Simulation summary

[r²SCAN] BaPa2O6 [P-3m1, trigonal]: calculated direct gap E_g,dir with spin-orbit coupling included = 3.43 eV